Computed values

Crystal, Functional, Result
pyrite-type P2Si, r2SCAN, volume of the conventional unit cell 187.7 Å³; number of formula units Z 4
α-LiNbO6W, r2SCAN, unit cell volume (18 atoms) 203.6 Å³